Calculated properties

| Formula | Symmetry | Theory | Volume of the conventional unit cell (36 atoms) [Å³] |
|---|---|---|---|
| Cs₄Sb₂IBrCl₁₀ | P4/mmm | HSEsol | 1201 |